- kotoite (Mg₃(BO₃)₂), 300 K: DFT-r2SCAN lattice thermal conductivity κ_L 12 W/mK, isotopically pure κ_ph 12 W/mK, lattice thermal conductivity at a crystallite size of 100 nm 8.6 W/mK, phonon thermal diffusivity 4.3 mm²/s, heat capacity at constant volume (C_v) 2.80 MJ/(m³ K), anharmonic linewidth/frequency (heat-capacity-weighted, %) 1.2
- La4O4S3 [Amm2], at 300 K: DFT-r2SCAN lattice thermal conductivity κ_L 5.8 W/mK, isotopically pure κ_ph 5.9 W/mK, lattice thermal conductivity at a crystallite size of 100 nm 3.8 W/mK, phonon thermal diffusivity 3.2 mm²/s, heat capacity at constant volume (C_v) 1.81 MJ/(m³ K), anharmonic linewidth/frequency (heat-capacity-weighted, %) 1.7
- Zn2Al3CrO8 [R-3m], at 300 K: r2SCAN+U lattice thermal conductivity κ_L 32 W/mK, isotopically pure κ_ph 33 W/mK, lattice thermal conductivity at a crystallite size of 100 nm 15 W/mK, phonon thermal diffusivity 11 mm²/s, heat capacity at constant volume (C_v) 2.96 MJ/(m³ K), anharmonic linewidth/frequency (heat-capacity-weighted, %) 0.75
- SnSi₂O₆ [C2/c], 600 K: DFT-r2SCAN lattice thermal conductivity κ_L 6.1 W/mK, isotopically pure κ_ph 6.1 W/mK, lattice thermal conductivity at a crystallite size of 100 nm 4.4 W/mK, phonon thermal diffusivity 2.1 mm²/s, heat capacity at constant volume (C_v) 2.94 MJ/(m³ K), anharmonic linewidth/frequency (heat-capacity-weighted, %) 2.6
- Ag2GeO3 [P212121], at 300 K: DFT-r2SCAN a-axis lattice thermal conductivity 1.6 W/mK, lattice contribution to the b-axis thermal conductivity 1.2 W/mK, c-axis phonon thermal conductivity k_ph 1.4 W/mK
- LiRaYS₃ [Cmcm], 600 K: DFT-r2SCAN lattice thermal conductivity κ_L 1.4 W/mK, isotopically pure κ_ph 1.4 W/mK, lattice thermal conductivity at a crystallite size of 100 nm 1.1 W/mK, phonon thermal diffusivity 0.84 mm²/s, heat capacity at constant volume (C_v) 1.64 MJ/(m³ K), anharmonic linewidth/frequency (heat-capacity-weighted, %) 4.3
- CrBON [Pmc2₁], 300 K: DFT-r2SCAN lattice thermal conductivity κ_L 24 W/mK, isotopically pure κ_ph 25 W/mK, lattice thermal conductivity at a crystallite size of 100 nm 18 W/mK, phonon thermal diffusivity 8.3 mm²/s, heat capacity at constant volume (C_v) 2.95 MJ/(m³ K), anharmonic linewidth/frequency (heat-capacity-weighted, %) 1.4
- Mg₉Si₅ [P6₃/m], 300 K: DFT-r2SCAN lattice thermal conductivity κ_L 2.5 W/mK, isotopically pure κ_ph 2.6 W/mK, lattice thermal conductivity at a crystallite size of 100 nm 2.0 W/mK, phonon thermal diffusivity 1.3 mm²/s, heat capacity at constant volume (C_v) 1.94 MJ/(m³ K), anharmonic linewidth/frequency (heat-capacity-weighted, %) 2.9
- GdY₃O₆ [C2], 600 K: DFT-r2SCAN lattice thermal conductivity κ_L 4.9 W/mK, isotopically pure κ_ph 4.9 W/mK, lattice thermal conductivity at a crystallite size of 100 nm 3.2 W/mK, phonon thermal diffusivity 1.9 mm²/s, heat capacity at constant volume (C_v) 2.59 MJ/(m³ K), anharmonic linewidth/frequency (heat-capacity-weighted, %) 3.1
- AgMg(CO₃)₂ [P1̄], 300 K: DFT-r2SCAN lattice thermal conductivity κ_L 6.5 W/mK, isotopically pure κ_ph 6.6 W/mK, lattice thermal conductivity at a crystallite size of 100 nm 4.8 W/mK, phonon thermal diffusivity 2.6 mm²/s, heat capacity at constant volume (C_v) 2.50 MJ/(m³ K), anharmonic linewidth/frequency (heat-capacity-weighted, %) 1.6
- σ-Ni₂P₂O₇ [P2₁/c], 600 K: r2SCAN+U lattice thermal conductivity κ_L 2.1 W/mK, isotopically pure κ_ph 2.1 W/mK, lattice thermal conductivity at a crystallite size of 100 nm 1.8 W/mK, phonon thermal diffusivity 0.61 mm²/s, heat capacity at constant volume (C_v) 3.43 MJ/(m³ K), anharmonic linewidth/frequency (heat-capacity-weighted, %) 7.5
- B2 RhAl, 600 K: DFT-r2SCAN (remark: metallic, and in good metals electrons carry most of the heat; by r2SCAN, their part is 170 W/(m K) at 300 K; the lattice part leaves out scattering by electrons, so may be too high) lattice thermal conductivity κ_L 11 W/mK, isotopically pure κ_ph 11 W/mK, lattice thermal conductivity at a crystallite size of 100 nm 8.0 W/mK, phonon thermal diffusivity 3.5 mm²/s, heat capacity at constant volume (C_v) 3.04 MJ/(m³ K), anharmonic linewidth/frequency (heat-capacity-weighted, %) 1.6
- YMnTe3 [P21/m], at 300 K: r2SCAN+rVV10 (remark: metallic, and in good metals electrons carry most of the heat; the lattice part leaves out scattering by electrons, so may be too high) lattice thermal conductivity κ_L 1.4 W/mK, isotopically pure κ_ph 1.4 W/mK, lattice thermal conductivity at a crystallite size of 100 nm 1.1 W/mK, phonon thermal diffusivity 1.0 mm²/s, heat capacity at constant volume (C_v) 1.43 MJ/(m³ K), anharmonic linewidth/frequency (heat-capacity-weighted, %) 2.8
- ZnGeAsP [I2₁2₁2₁], 300 K: DFT-r2SCAN lattice thermal conductivity κ_L 23 W/mK, isotopically pure κ_ph 24 W/mK, lattice thermal conductivity at a crystallite size of 100 nm 7.5 W/mK, phonon thermal diffusivity 13 mm²/s, heat capacity at constant volume (C_v) 1.77 MJ/(m³ K), anharmonic linewidth/frequency (heat-capacity-weighted, %) 0.74
- MnAlCrO₄ spinel [Imma], 300 K: r2SCAN+U lattice thermal conductivity κ_L 27 W/mK, isotopically pure κ_ph 27 W/mK, lattice thermal conductivity at a crystallite size of 100 nm 13 W/mK, phonon thermal diffusivity 9.3 mm²/s, heat capacity at constant volume (C_v) 2.86 MJ/(m³ K), anharmonic linewidth/frequency (heat-capacity-weighted, %) 0.77
- Cu₂MgO₄ [R3m], 300 K: DFT-r2SCAN a-axis lattice thermal conductivity 14 W/mK, lattice contribution to the b-axis thermal conductivity 14 W/mK, c-axis phonon thermal conductivity k_ph 12 W/mK
- OsSbS [P2₁/c], 600 K: DFT-r2SCAN lattice thermal conductivity κ_L 13 W/mK, isotopically pure κ_ph 13 W/mK, lattice thermal conductivity at a crystallite size of 100 nm 7.8 W/mK, phonon thermal diffusivity 6.1 mm²/s, heat capacity at constant volume (C_v) 2.16 MJ/(m³ K), anharmonic linewidth/frequency (heat-capacity-weighted, %) 0.71
- PrOI [P4/nmm], 600 K: r2SCAN+rVV10 a-axis lattice thermal conductivity 4.2 W/mK, lattice contribution to the b-axis thermal conductivity 4.2 W/mK, c-axis phonon thermal conductivity k_ph 0.54 W/mK
- Yb(OH)₂Cl [Pnma], 300 K: r2SCAN+rVV10 a-axis lattice thermal conductivity 2.0 W/mK, lattice contribution to the b-axis thermal conductivity 7.8 W/mK, c-axis phonon thermal conductivity k_ph 4.5 W/mK
- NiCr₂O₄ [Ima2], 600 K: r2SCAN+U lattice thermal conductivity κ_L 7.2 W/mK, isotopically pure κ_ph 7.2 W/mK, lattice thermal conductivity at a crystallite size of 100 nm 5.4 W/mK, phonon thermal diffusivity 1.9 mm²/s, heat capacity at constant volume (C_v) 3.68 MJ/(m³ K), anharmonic linewidth/frequency (heat-capacity-weighted, %) 1.7
- MnAl12 [Im-3], at 300 K: DFT-r2SCAN (remark: metallic, and in good metals electrons carry most of the heat; the lattice part leaves out scattering by electrons, so may be too high) lattice thermal conductivity κ_L 5.6 W/mK, isotopically pure κ_ph 5.6 W/mK, lattice thermal conductivity at a crystallite size of 100 nm 4.6 W/mK, phonon thermal diffusivity 2.4 mm²/s, heat capacity at constant volume (C_v) 2.31 MJ/(m³ K), anharmonic linewidth/frequency (heat-capacity-weighted, %) 1.5
- NaAg₃HfSe₄ [P4̄3m], 300 K: r2SCAN+rVV10 lattice thermal conductivity κ_L 0.59 W/mK, isotopically pure κ_ph 0.59 W/mK, lattice thermal conductivity at a crystallite size of 100 nm 0.49 W/mK, phonon thermal diffusivity 0.40 mm²/s, heat capacity at constant volume (C_v) 1.47 MJ/(m³ K), anharmonic linewidth/frequency (heat-capacity-weighted, %) 6.4
- Zn2CrV3O8 [R-3], at 300 K: r2SCAN+U lattice thermal conductivity κ_L 24 W/mK, isotopically pure κ_ph 25 W/mK, lattice thermal conductivity at a crystallite size of 100 nm 11 W/mK, phonon thermal diffusivity 8.3 mm²/s, heat capacity at constant volume (C_v) 2.93 MJ/(m³ K), anharmonic linewidth/frequency (heat-capacity-weighted, %) 0.87
- LaCo₃Cr₄O₁₂ [Im3̄], 600 K: r2SCAN+U lattice thermal conductivity κ_L 6.5 W/mK, isotopically pure κ_ph 6.6 W/mK, lattice thermal conductivity at a crystallite size of 100 nm 4.7 W/mK, phonon thermal diffusivity 1.7 mm²/s, heat capacity at constant volume (C_v) 3.84 MJ/(m³ K), anharmonic linewidth/frequency (heat-capacity-weighted, %) 2.1
- CaLa₂Te₄ [I4̄2d], 300 K: r2SCAN+rVV10 a-axis lattice thermal conductivity 0.97 W/mK, lattice contribution to the b-axis thermal conductivity 0.97 W/mK, c-axis phonon thermal conductivity k_ph 1.0 W/mK
- Sr₄CrTaO₈ [Cmmm], 600 K: r2SCAN+U a-axis lattice thermal conductivity 2.5 W/mK, lattice contribution to the b-axis thermal conductivity 2.0 W/mK, c-axis phonon thermal conductivity k_ph 2.3 W/mK
- Ga2S3 [Cmc21], at 600 K: r2SCAN+rVV10 lattice thermal conductivity κ_L 1.5 W/mK, isotopically pure κ_ph 1.5 W/mK, lattice thermal conductivity at a crystallite size of 100 nm 1.2 W/mK, phonon thermal diffusivity 0.76 mm²/s, heat capacity at constant volume (C_v) 2.01 MJ/(m³ K), anharmonic linewidth/frequency (heat-capacity-weighted, %) 7.5
- La₂Pt₂O₇ [Fd3̄m], 300 K: DFT-r2SCAN lattice thermal conductivity κ_L 12 W/mK, isotopically pure κ_ph 12 W/mK, lattice thermal conductivity at a crystallite size of 100 nm 5.7 W/mK, phonon thermal diffusivity 5.0 mm²/s, heat capacity at constant volume (C_v) 2.44 MJ/(m³ K), anharmonic linewidth/frequency (heat-capacity-weighted, %) 1.6
- Ga2Al2GeO8 [C2/m], at 600 K: DFT-r2SCAN lattice thermal conductivity κ_L 7.9 W/mK, isotopically pure κ_ph 7.9 W/mK, lattice thermal conductivity at a crystallite size of 100 nm 5.8 W/mK, phonon thermal diffusivity 2.2 mm²/s, heat capacity at constant volume (C_v) 3.54 MJ/(m³ K), anharmonic linewidth/frequency (heat-capacity-weighted, %) 3.0
- rhombohedral BiI₃, 300 K: r2SCAN+rVV10 lattice thermal conductivity κ_L 0.51 W/mK, isotopically pure κ_ph 0.51 W/mK, lattice thermal conductivity at a crystallite size of 100 nm 0.43 W/mK, phonon thermal diffusivity 0.53 mm²/s, heat capacity at constant volume (C_v) 0.95 MJ/(m³ K), anharmonic linewidth/frequency (heat-capacity-weighted, %) 3.8
- Bi₂MgPdO₆ [P2₁/c], 300 K: DFT-r2SCAN a-axis lattice thermal conductivity 4.1 W/mK, lattice contribution to the b-axis thermal conductivity 3.0 W/mK, c-axis phonon thermal conductivity k_ph 3.7 W/mK
- Sc₃GaO₆ [R3̄], 300 K: DFT-r2SCAN a-axis lattice thermal conductivity 13 W/mK, lattice contribution to the b-axis thermal conductivity 13 W/mK, c-axis phonon thermal conductivity k_ph 12 W/mK